We ran r2SCAN+rVV10 on BaLa₄Te₅ [No. 12] and found that its electric field gradient Vzz at Ba is 1.38 ×10²¹ V/m², its Ba-site field-gradient asymmetry parameter is 0.23, its modulus of the barium nuclear quadrupole coupling e²Qq/h is 7.90 MHz and its highest pure quadrupole resonance frequency of barium is 3.98 MHz.

When SrMnF₆ [No. 225] is calculated with r2SCAN+U, the E_above_hull is 48 meV per atom and the crystal density is 2.85 g/cm³. Experimentally, SrMnF6 (BaGeF6 type, R-3m) has a density of 4.43 g/cm³ (powder, X-ray density).

We ran PET-OMAD-S (machine-learned potential) on SrRhAl₄Si₂ [No. 123] and found that its E_form is -0.55 eV atom⁻¹.

We ran r2SCAN+rVV10 on a film of cubic SiGe (110) on tetragonal CuInS₂ (110) and found that its work of separation is 1.97 J m-2, its shortest interatomic distance across the interface is 2.23 angstrom and its interfacial dipole is 0.24 eV.

When NaMg3Al6Si6O18(BO3)3(OH)4 [R3m] is calculated with r2SCAN meta-GGA, the average Bader volume of Na is 8.8 Å^3, the average Bader volume of Mg is 4.5 Å^3, the average Bader volume of Al is 3.2 Å^3, the average Bader volume of H is 2.8 Å^3, the average Bader volume of Si is 2.7 Å^3 and the average Bader volume of B is 1.4 Å^3.

We ran DFT (PBEsol) on MgHg6Se6Te [R3m] (remark: without LO-TO splitting) and found that its top zone-centre optical mode is 298 1/cm.

We ran r2SCAN+rVV10 on C12H15N7O2 [P21/m] and found that its conduction-band effective mass is 12.00 m0.

When Ba₂InAsS₅ [No. 36] is calculated with r2SCAN+rVV10, the dE_g/dP is 8.6 meV/GPa, the calculated volume deformation potential of the band gap aV is -0.42 eV, the calculated aV (lowest direct gap) is -0.73 eV and the bulk modulus B is 49.1 GPa.

We ran r2SCAN meta-GGA on CsGa₄O(OH)₃F₈ (201̄) [No. 1] and found that its surface energy σ is 0.65 J m-2.

We ran r2SCAN meta-GGA on Sc₆C₂O₃N [No. 12] and found that its density of electronic states at εF is 0.15 per eV per atom.

We ran r2SCAN+U on Cu₃FeO₆ [No. 65] and found that its E_form is -0.88 eV atom⁻¹.

When Ca₂ThNpN₄ [No. 10] is calculated with r2SCAN shifted to the HSE06 gap, the calculated absorption onset relative to the band gap is 0.01 eV, the direct-transition absorption onset at α = 10 × 10⁴ cm⁻¹ is 1.88 eV, the direct absorption coefficient at 589 nm is 13 per μm and the ideal PCE at 0.5 μm absorber thickness (direct transitions only) is 32.7 %.

When Mg₂CdHgZn₂Te₆ [No. 3] is calculated with DFT (PBEsol) (remark: without LO-TO splitting), the top zone-centre optical mode is 265 1/cm.

When substitutional Rh on the Co site (Rh_Co) in D019 MoCo₃ (on 1 of 18 sublattice sites) is calculated with r2SCAN meta-GGA, the energy of substitution is -0.38 eV.

We ran r2SCAN with HSE06 band edges on substitutional O on the S site (O_S) in Sr₂P₂S₆ [No. 14] (crystallographic site 4e at (0.09, 0.2, 0.94), synthesis conditions most favoring the defect) (remark: further charges may be stable) and found that its defect formation energy at mid-gap is 0.45 eV.

We ran r2SCAN meta-GGA on Ni₅AuGa₄ [No. 123] and found that its colour parameter L* is 76, its CIE a* is 3, its CIELAB b* is 8 and its C*ab is 8.

When AgW₃O₉F [No. 9] is calculated with r2SCAN meta-GGA, the E_form is -2.15 eV atom⁻¹.

When Cs₃RbK₂BiAs [No. 156] (2/2 superlattice) is calculated with r2SCAN meta-GGA, the volume per atom is 48.2 Å3/atom.

We ran HSEsol on Ba16Ti7SiSe32 [Cm] and found that its volume per atom is 30.2 Å3/atom.

We ran r2SCAN, intrinsic part, bands filled at 300 K on HfTa10Nb3C7 [P3] and found that its r2SCAN SHC is -1163 ħ/e S/cm and its σSH (r2SCAN, spin ∥ spin current) is 93 ħ/e S/cm.

When Rb₂KTaSe₄ [No. 121] is calculated with r2SCAN+rVV10, the occupied Se 4p band centre relative to the VBM is -1.34 eV.

When Cs₃Sc₃NpSe₈ [No. 166] is calculated with r2SCAN+rVV10, the magnetic moment is 0.00 μB/atom.

When C₉H₆CoN₆O₂ (401̄) [No. 12] (outermost layer N (out of C₂H₄N), subsurface 3 N (out of C₂N₃), 2 C (out of C₂N₃), H₂N, N, 2 O, C, C₂H₄ (out of C₂H₄N) and 2 C) is calculated with r2SCAN+rVV10, the magnetic moment within the atomic spheres of the uppermost Co atoms is 2.45 Bohr magnetons.

When BaAu₂P₂ [No. 11] is calculated with HSE03+SOC, the calculated bandgap energy is 0.00 eV.